Simulation summary

A 2D sheet of monoclinic TaPdNiTe3 [#11] (layer number N = 1) was studied in PBEsol+DMFT, where its Sommerfeld coefficient γ equals 3.834 mJ/(mol K²).
A (10-10)-oriented surface of hexagonal BaMn3As3 [#176] (15.0 Å thick film) was studied in PBEsol+DMFT, where its Sommerfeld coefficient γ equals 51.394 mJ/(mol K²).